{"formula": "KLaS2 (potassium lanthanum sulfide)", "sg": "R-3m", "case": "+1.5% biaxial strain parallel to (0001)", "xc": "DFT-PBEsol", "softest optical mode frequency at q = 0 (negative if unstable) [cm-1]": 93.82, "direction-averaged lattice contribution to the thermal conductivity at 300 K [W/(m·K)]": 3.196, "κph(300 K) perpendicular to the c axis [W/(m·K)]": 3.967, "c-axis lattice thermal conductivity at 300 K [W/(m·K)]": 1.655, "isotropic average of the lattice thermal conductivity tensor at 300 K in the absence of isotopic disorder [W/(m·K)]": 3.210}
{"formula": "PtPd2NiGe2", "sg": "P-4m2", "xc": "DFT-PBEsol", "density of electronic states g(E) within roughly 0.2 eV on either side of the Fermi level [states/eV per atom]": 0.170}
{"formula": "β1-Cu3Al", "sg": "Fm-3m", "case": "+1.6% biaxial strain in the (001) plane", "xc": "DFT-PBEsol", "softest optical mode frequency at q = 0 (negative if unstable) [cm-1]": 158.7}
{"formula": "CaCr2P2", "sg": "I4/mmm", "xc": "DFT-r2SCAN", "computed bandgap energy [eV]": 0.00}